DFT results

crystal  symmetry  method  result
Al₂Ga₃P₃Se₃  Pm  HSEsol  unit cell volume 241.0 Å³; number of atoms in the cell 11
W₃MoO₁₂  I4mm  PET-OMat-S (machine-learned potential)  unit cell volume (32 atoms) 458.1 Å³
Sr2MgP2  Cmc21  LAK  unit cell volume (Z = 4) 544.2 Å³
GaH2P3O10  P21/c  r2SCAN  unit cell volume (Z = 4) 725.1 Å³
Li2SiGe3As6  P1  PBEsol  unit cell volume 269.3 Å³; number of formula units Z 1; volume per atom 22.44 Å³
NaCuHfS₃  Cmcm  r2SCAN+rVV10  unit cell volume 453.4 Å³; number of atoms in the cell 24; volume per atom 18.89 Å³
Cd₂SSe  P4̄m2  PBE  unit cell volume (4 atoms) 111.6 Å³
RuCu₅Al  R3m  PBEsol  unit cell volume (hexagonal axes, 21 atoms) 256.3 Å³
hexagonal Li3Sb  P63/mmc  BLYP+D3(BJ)  unit cell volume 137.6 Å³; number of formula units Z 2
AgCuWSe4  I222  r2SCAN+D4  unit cell volume 355.5 Å³; number of formula units Z 2; volume per atom 25.39 Å³
MoRu₁₂  Im3̄  PET-OMat-S (machine-learned potential)  unit cell volume (26 atoms) 375.7 Å³; volume per atom 14.45 Å³
VZn3  P63/mmc  PET-OMat-S (machine-learned potential)  unit cell volume (Z = 2) 113.5 Å³
Tl₂Ag₃InTe₄  Pmc2₁  r2SCAN+rVV10  unit cell volume 591.6 Å³; number of atoms in the cell 20
LiMn5Te6  P-31m  r2SCAN  unit cell volume (12 atoms) 289.6 Å³
NaPdIO₆  P3̄1c  r2SCAN  unit cell volume 233.5 Å³; number of formula units Z 2
Y₃Ni₆N  P2₁/m  r2SCAN  unit cell volume 1169 Å³; number of atoms in the cell 80